{"compound": "Pd₂PtAgO₆", "space_group": "Cmmm", "method": "PBEsol", "unit cell volume (Z = 2) [Å³]": 227.6}
{"compound": "LiYbTe2", "space_group": "Imma", "method": "HSE06", "unit cell volume (32 atoms) [Å³]": 875.4}
{"compound": "Ca₃NF₃", "space_group": "Pm3̄m", "method": "r²SCAN", "unit cell volume [Å³]": 110.0, "number of formula units Z": 1}
{"compound": "ZrMo3V2N6", "space_group": "P3m1", "method": "PET-OMat-S (machine-learned potential)", "unit cell volume (12 atoms) [Å³]": 119.8}
{"compound": "MoPt₃", "space_group": "R3̄m", "method": "PBEsol", "unit cell volume (hexagonal axes) [Å³]": 180.2, "number of atoms in the cell": 12, "volume per atom [Å³]": 15.02}
{"compound": "uranium trialuminide", "space_group": "Pm3̄m", "method": "PBEsol", "remark": "not the ground state", "unit cell volume [Å³]": 75.06, "number of atoms in the cell": 4}
{"compound": "TaFePtPd", "space_group": "I4̄m2", "method": "LDA", "unit cell volume [Å³]": 112.1, "number of formula units Z": 2, "volume per atom [Å³]": 14.01}
{"compound": "BaY", "space_group": "P6₃/mmc", "method": "PET-MAD-S 1.6 (machine-learned potential)", "unit cell volume [Å³]": 164.8, "number of formula units Z": 2}
{"compound": "AgGaSiS4", "space_group": "I-4", "method": "HSEsol", "unit cell volume [Å³]": 300.7, "number of formula units Z": 2}
{"compound": "lithium gallium disulfide", "space_group": "Amm2", "method": "PET-MAD-S 1.6 (machine-learned potential)", "unit cell volume [Å³]": 152.8, "number of formula units Z": 2, "volume per atom [Å³]": 19.10}
{"compound": "Mn₃S₄", "space_group": "Fd3̄m", "method": "r²SCAN", "unit cell volume [Å³]": 1059, "number of atoms in the cell": 56}
{"compound": "ordered Hg₀.₅Zn₀.₅Se", "space_group": "R3m", "method": "LDA", "unit cell volume (hexagonal axes, 12 atoms) [Å³]": 301.2, "volume per atom [Å³]": 25.10}
{"compound": "LaSc₃Se₄O₄", "space_group": "C2", "method": "PBEsol", "unit cell volume (Z = 2) [Å³]": 395.1}
{"compound": "tetragonal perovskite barium titanium oxide", "method": "LDA", "unit cell volume (5 atoms) [Å³]": 61.42}
{"compound": "NaPbTlBr₆", "space_group": "P312", "method": "SevenNet-l3i5+D3(BJ) (machine-learned potential)", "unit cell volume (Z = 1) [Å³]": 295.5}
{"compound": "BaVO3F", "space_group": "Pnma", "method": "r2SCANh", "unit cell volume [Å³]": 402.2, "number of atoms in the cell": 24}
{"compound": "LuZrN₂", "space_group": "P4/mmm", "method": "LDA", "unit cell volume (4 atoms) [Å³]": 47.79}
{"compound": "Au₆Bi₅", "space_group": "Cmmm", "method": "r²SCAN", "unit cell volume [Å³]": 530.9, "number of formula units Z": 2}
{"compound": "Cu₃NiSe₄", "space_group": "P4̄3m", "method": "MACE-MPA-0 (machine-learned potential)", "unit cell volume [Å³]": 173.4, "number of atoms in the cell": 8}
{"compound": "Sr₄Bi₆O₁₉", "space_group": "I23", "method": "r²SCAN", "unit cell volume (58 atoms) [Å³]": 917.6}
{"compound": "SnSiGe₂", "space_group": "P4̄m2", "method": "PBE", "unit cell volume [Å³]": 102.8, "number of formula units Z": 1, "volume per atom [Å³]": 25.69}
{"compound": "Y₂PdZn₅", "space_group": "Cmcm", "method": "r²SCAN", "unit cell volume (32 atoms) [Å³]": 591.4, "volume per atom [Å³]": 18.48}
{"compound": "Hf₂SnSSe₅", "space_group": "P3m1", "method": "r2SCAN+D3(BJ)", "unit cell volume [Å³]": 226.2, "number of atoms in the cell": 9}
{"compound": "Zr₅As₂Te₄", "space_group": "C2/m", "method": "r²SCAN", "unit cell volume [Å³]": 552.6, "number of formula units Z": 2}